Simulation summary

crystal; symmetry; case; theory; remark; result
ordered Al0.5Ga1.5NAs; #156; -; r2SCAN; -; wavenumber of the lowest-lying optical phonon at the Brillouin zone centre (negative if imaginary) 55.26 cm-1
HfNiCuIn; #216; biaxially strained by -1% in the (001) plane; PBEsol; -; wavenumber of the lowest-lying optical phonon at the Brillouin zone centre (negative if imaginary) 132.6 cm-1
ScY3Ag2; #123; -; PBEsol; -; "wavenumber of the lowest-lying optical phonon at the Brillouin zone centre (negative if imaginary) 64.02 cm-1; 300 K lattice-scattering resistivity in the basal plane 36.29 μΩ·cm; phonon contribution to the c-axis resistivity at 300 K 157.8 μΩ·cm; electron-phonon mass enhancement parameter λ 0.383; mean free path l_e of conduction electrons at 300 K 3.633 nm"
Ta2NbWSe6; #146; -; r2SCAN; doubtful: it relaxed to a cell whose proportions differ from the given one's by over 8%; wavenumber of the lowest-lying optical phonon at the Brillouin zone centre (negative if imaginary) 29.51 cm-1
hexagonal diplatinum silicide; -; -; SG4; -; wavenumber of the lowest-lying optical phonon at the Brillouin zone centre (negative if imaginary) 49.36 cm-1
Y6P3TeS2; C2/m; +2.25% shear strain between [100] and [010]; PBEsol; -; wavenumber of the lowest-lying optical phonon at the Brillouin zone centre (negative if imaginary) 93.56 cm-1
C8H12O4; #2; -; HSE06+D3(BJ); -; wavenumber of the lowest-lying optical phonon at the Brillouin zone centre (negative if imaginary) 76.56 cm-1
Ba2AuAs; #225; -; HSE06; -; wavenumber of the lowest-lying optical phonon at the Brillouin zone centre (negative if imaginary) 55.69 cm-1